First-principles data

BaSrMn2O5 (P4/mmm), T/K = 300 / r2SCAN+U / lattice thermal conductivity (a) 10 W/(m K) / lattice thermal conductivity (b) 10 W/(m K) / lattice thermal conductivity (c) 5.7 W/(m K)
amorphous B2Si2O7–4H-SiC interface / r2SCAN with hybrid band edges (remark: a learned potential made the glass; this method failed a lab check: barrier for electrons) / electron barrier 3.812 eV
CoAs2 (P21/c), at 300 K / r²SCAN / frequency below which heat is carried (50%) 94 cm-1 / frequency below which heat is carried (90%) 207 cm-1
Ir2Co2NiAl5, (110) thin film, t_film ≈ 8 Å, surface ∥ parent {101}_tet, Si replacing the outermost Al / DFT-LDA / density of states within about 0.2 eV of the Fermi level 0.506 states/eV per atom
Li4MoO5 (I4) / r2SCAN+U / density 3.82 g/cm³ / energy above competing phases 33 meV/atom
Ba5As4 (Cmce) / r2SCAN+rVV10 / bulk modulus 36 GPa
B20 iron monogermanide, single arsenic impurity atom / r²SCAN (remark: it replaces Ge; with a chemical potential of 0.0 eV for the replaced atom) / heat of solution from its element 0.13 eV
Mg3MnN4 (Pmn2_1) / r²SCAN / bulk over shear modulus 2.52 / longitudinal sound speed 8.01 km/s / transverse sound speed 4.08 km/s / mean sound speed 4.57 km/s / Debye temperature 595 K / minimum lattice thermal conductivity 1.7 W/(m K)
MgCd2ZnSe4 (102) surface (I-4), Se termination above MgCd2ZnSe3, from the bulk band edges / HSE / surface electron affinity 4.23 eV
MnRh2Te2Se2 (C2/m) / r²SCAN / shear modulus 32.7 GPa / Young's modulus 84.5 GPa / Poisson ratio 0.29 / density 7.39 g/cm³ / hydrostatic bulk modulus 63.8 GPa / universal anisotropy index 0.97
Sc3In2GaN6 (P3m1) / r²SCAN / volume 14.3 Å³ per atom
Ca3Mg7Cu4 (C2/m) / r²SCAN / resistivity times mean free path along worst axis 21.5 ×10⁻¹⁶ Ω m²